Simulation summary

According to rev-vdW-DF2, Al<sub>5</sub>Ga<sub>3</sub>N<sub>8</sub> (P1, No. 1) (P1 chemical order, 50% hetero-pairs) (remark: doubtful: it includes the strain energy of another functional's geometry) has an energy relative to the Pm order with 50% unlike pairs of -2.241 meV/atom.